Calculated properties

an optimally tuned hybrid gives KBS$_2$ (potassium metathioborate) in R$\bar{3}$c a theoretical band gap of 5.00 eV. r²SCAN gives Si substituting for As (site 3 of 4) in Hf2Zr2Ni3As8 in P-4m2 (6.25% Si) a density of states within about 0.4 eV of the Fermi level of 0.445 states/eV per atom. r²SCAN predicts that ErAg₂In in Fm3̄m, no. 225 has an interband ε2 (0.5 eV) of 17, an interband ε2 (0.75 eV) of 12, an interband ε2 (1 eV) of 21, an interband ε2 (1.25 eV) of 24, an interband ε2 (1.5 eV) of 21 and an interband ε2 (2 eV) of 23. r2SCAN+rVV10 gives K$_2$TeBr$_2$Cl$_4$ in I4/m an electron density of states mass of 2.3 m_e, an effective density of conduction states at 300 K of 8.9e+19 per cm³, a distance to the next conduction band of 0.66 eV, a hole mass of 1.5 m_e, a hole density of states mass of 1.8 m_e and an effective density of valence states at 300 K of 5.9e+19 per cm³.